Computed values

Calculations on Cl2 I2 Ta1 (space group Immm) with r²SCAN+rVV10 yield an electron density of states mass of 2.6 m_e, an effective density of conduction states at 300 K of 1.1e+20 per cm³, a distance to the next conduction band of 0.31 eV, a hole mass of 4.7 m_e, a hole density of states mass of 11 m_e and an effective density of valence states at 300 K of 9.3e+20 per cm³. Calculations on Ge on As's site in orthorhombic SiAs2 (space group Pbam) (site 4h at 0.1 0.61 0.5) with DD-RSH-CAM (remark: further charges may be stable) yield a transition level above valence band (0/-1) of 0.61 eV and a transition level below conduction band (0/-1) of 0.92 eV. With r²SCAN, we obtain for Al1 Ba2 Zn2 (space group C2/m) a permittivity at 633 nm (ε1) of -3.0 and a permittivity at 633 nm (ε2) of 13. With r²SCAN, we obtain for Ag4InGa3 (space group Imm2) a width of hyperbolic range of 0.00 eV and a mean interband ε2 from 800 to 2500 nm of 58. With r²SCAN+rVV10, we obtain for La1 P1 S1 Sr1 (space group R3m) an electrons per atom (filled shells, La 5d) of 1.9, an electrons per atom (filled shells, La 4f) of 0.2, a band centre from the valence band top (filled shells, La 4f) of -0.94 eV, an electrons per atom (filled shells, P 3p) of 4.4, a band centre from the valence band top (filled shells, P 3p) of -0.70 eV and an electrons per atom (filled shells, S 3p) of 5.1. With HSE06, we obtain for C16H28Cl2N4NiO8 (space group P-1) a computed least direct gap of 4.86 eV and a computed band gap with spin-orbit coupling of 4.83 eV. With r²SCAN, we obtain for Cs3TaF8 (space group P63mc) an electron density of states mass of 41 m_e, an effective density of conduction states at 300 K of 6.6e+21 per cm³, a distance to the next conduction band of 0.00 eV, a hole mass of 14 m_e, a hole density of states mass of 14 m_e and an effective density of valence states at 300 K of 1.3e+21 per cm³. With r²SCAN, we obtain for La2 Pd3 Si5 (space group Ibam) a mean Bader charge (La) of 1.53 e, a mean Bader charge (Pd) of -0.97 e and a mean Bader charge (Si) of -0.03 e. With r²SCAN, we obtain for Cu3 Ga1 Sc4 (space group R-3m) a mean interband ε2 from 800 to 2500 nm of 12. With r²SCAN, we obtain for La2Au6Sn (space group P-3m1) a resistivity times mean free path along worst axis of 29.1 ×10⁻¹⁶ Ω m². With r²SCAN, we obtain for Nb2 Sb1 Zr1 (space group Cmcm) a states at the Fermi level of 0.59 per eV per atom. In experiments on I1 Te2 Tl5 (I4/mcm), the formation enthalpy is -301.1 kJ/mol (298 K, EMF). With r²SCAN+rVV10, we obtain for I1 Te2 Tl5 (space group I4/mcm) a formation energy of -0.46 eV/atom. Calculations on Hf1 Ir6 Nb1 (space group Fm-3m) with PBEsol yield a density of states within about 0.2 eV of the Fermi level of 0.525 states/eV per atom. Calculations on Ag1 Ba1 F6 Y1 (space group P-31c) with r²SCAN yield an electron density of states mass of 0.64 m_e, an effective density of conduction states at 300 K of 1.3e+19 per cm³, a distance to the next conduction band of 0.77 eV, a hole density of states mass of 43 m_e, an effective density of valence states at 300 K of 7.1e+21 per cm³ and a distance to the next valence band of 0.00 eV. With r²SCAN+rVV10, we obtain for Imma BaAg2(011) on Pnma GdGaO3(001) (remark: this method failed a lab check: work of separation) a work of separation of 1.25 J/m². Calculations on Cr1 Ni3 Pt4 (space group I4/mmm) with r²SCAN yield a formation energy of -0.21 eV/atom. Calculations on Al1 Co1 Fe1 Zr1 (space group F-43m) with r²SCAN yield an electrons per atom (filled shells, Al 3p) of 2.5 and a band centre from the Fermi level (filled shells, Al 3p) of -2.90 eV. With HSE06, we obtain for the boron-carbon pair (BSi–CSi) in β-silicon nitride a binding energy (positive if they attract) (Fermi level at the valence band's top) of 0.70 eV, a binding energy (positive if they attract) (Fermi level at mid-gap) of -0.06 eV and a binding energy (positive if they attract) (between neutral defects) of 0.55 eV. Calculations on K2 Pa1 Se6 Sm2 (space group C2/m) with r²SCAN+rVV10 yield an electrons per atom (filled shells, K 3p) of 6.0, a band centre from the valence band top (filled shells, K 3p) of -14.61 eV, an electrons per atom (filled shells, Sm 5d) of 1.8, an electrons per atom (filled shells, Pa 6d) of 2.4, an electrons per atom (filled shells, Pa 5f) of 1.8 and a band centre from the valence band top (filled shells, Pa 5f) of -1.05 eV. With HSE06, we obtain for Bi2 Cu2 O2 S1 Te1 (space group P4mm) a computed band gap of 0.55 eV. With HSE06, as a correction to r²SCAN, we obtain for the stannite Cu₂BeSnS₄(100) surface a surface ionisation energy by HSE06 of 5.53 eV and a surface electron affinity by HSE06 of 4.24 eV. Calculations on Be1 Hg3 Se1 Te3 (space group Amm2) (P = 1 GPa) with HSE06 yield a computed band gap of 0.57 eV. Calculations on holes in Al1 In1 Sr1 Te4 (space group P4/nbm) with r²SCAN + spin-orbit coupling (remark: The undoped crystal's own electrons and holes change the coefficient by 10 μV/K or more up to 10¹⁸ per cm³ at 900 K, and the second set's often at heavier doping and lower temperature too. Those values hang on the gap, and on giving electrons and holes the same relaxation time. r2SCAN usually makes a gap too narrow. HSE06 gives these bands a gap of 1.27 eV) yield a Seebeck coefficient at 300 K (doping 1e+18 per cm³) of 564 μV/K, a Seebeck coefficient at 300 K (doping 1e+19 per cm³) of 367 μV/K, a Seebeck coefficient at 300 K (doping 1e+20 per cm³) of 181 μV/K and a Seebeck coefficient at 300 K (doping 1e+21 per cm³) of 48 μV/K. Calculations on perovskite YGaO3 (space group Pnma) (at 300 K) with r²SCAN yield a median free path (heat carriers) of 42 nm, a median speed (heat carriers) of 3.5 km/s and a median lifetime (heat carriers) of 9.7 ps.